We ran GGA-PBEsol on Nb12Bi3Sb (Fm-3) and found that its unit-cell volume is 1183 Å³ and its number of formula units Z is 4.
When AlRbCs2H6 (Fm-3m, No. 225) is calculated with r²SCAN, the unit-cell volume (Z = 4) is 726.4 Å³ and the volume per atom is 18.16 Å³.